rhombohedral Hf2VNi3 (R-3m, no. 166) was studied in DFT (PBEsol), where its unit cell volume (hexagonal axes, 18 atoms) equals 251.7 Å³.